First-principles data

wurtzite ZnO (space group P63mc) was studied in PET-OMAD-S+D3(BJ) (machine-learned potential), where its cell volume equals 46.40 Å³ and its number of formula units Z equals 2.
Within r2SCAN meta-GGA, orthorhombic Sn₂Pb₆Se₆TeS (space group Imm2) is found to have a cell volume (32 atoms) of 942.9 Å³ and a volume per atom of 29.47 Å³.